1. tetragonal YPdAgSi2 (No. 119): r2SCAN states at the Fermi level 0.29 per eV per atom
2. tetragonal Sr2PdPt4As3 (No. 115): r2SCAN states at the Fermi level 0.46 per eV per atom